DFT results

compound; symmetry; method; result
V-Co-Ni-Pt compound V3Co3Ni2Pt4; I-4m2, tetragonal; r2SCAN; "density ρ 13.22 g/cm³; cohesive energy (E_coh) 5.36 eV/atom; DOS at E_F 0.702 per eV per atom"
Ag2CoF6; Pc; r2SCAN; net spin moment 0.0 μB/atom